Calculated properties

[PBEsol] Cd2HgZn2S5 (R3m), neutral Cd vacancy (site 2 of 2), 30-atom cell (remark: doubtful: the moment doesn't fit the electron count, so bands are partly filled on this k-mesh): total spin magnetic moment of the cell = 0.551 μ_B, max. atomic spin moment ms = 0.063 μ_B
[PBEsol] MoSe₂, freestanding sheet: E_vac − E_VBM = 5.34 eV
[MACE-MPA-0 (machine-learned potential)] Nb2VCN2 (P-6m2): frequency of the lowest Γ-point optical mode (negative values denote imaginary frequencies) = 101.7 1/cm
[optB86b-vdW] MgGa2As2S4 (P-3m1): heat of formation = -0.73 eV per atom